Computed values

Cu2AgAu2Ga2 (space group C2/m) | DFT-r2SCAN | permittivity at 633 nm (ε1): -18 | permittivity at 633 nm (ε2): 15